Computed values

At the r2SCAN+U level, Mg3NiO4 [Pm-3m] (at 600 K) shows a phonon frequency at 50% of cumulative κ<sub>lat</sub> (grain size 100 nm) of 179 cm^-1 and a phonon frequency at 90% of cumulative κ<sub>lat</sub> (grain size 100 nm) of 410 cm^-1.
According to HSE06+D3(BJ), Cl6 F2 H1 La3 [Cm, monoclinic] (remark: doubtful) has a harmonic average of the effective mass of holes over crystal directions of 3.557 m₀.
According to r2SCAN with spin–orbit coupling, p-type conduction in Be1 S4 Zn3 [R3m, rhombohedral] has a S at carrier concentration 1e+18 cm⁻³ and T = 900 K of 698 μV/K, a S at carrier concentration 1e+19 cm⁻³ and T = 900 K of 500 μV/K, a S at carrier concentration 1e+20 cm⁻³ and T = 900 K of 306 μV/K and a S at carrier concentration 1e+21 cm⁻³ and T = 900 K of 140 μV/K.
At the r2SCAN+rVV10 level, a-Te-S-Sb (20 at.% S and 15 at.% Sb, balance Te) (remark: a learned potential made the glass) shows a material density of 5.33 g/cm³.